First-principles data

[r²SCAN+rVV10] Pb2HgCrO6 in P-1: unit cell volume (20 atoms) = 327.0 Å³, volume per atom = 16.35 Å³
[r²SCAN] Y2Sc2O in P4/mmm: unit cell volume (5 atoms) = 109.3 Å³